Simulation summary

## tetragonal SrClBr (P4/nmm), neutral Br_i, 24-atom simulation cell
DFT-r2SCAN results
calculated widest band gap in the vicinity of the Fermi level: 4.735 eV
calculated E_gap (HOMO-LUMO): 0.000 eV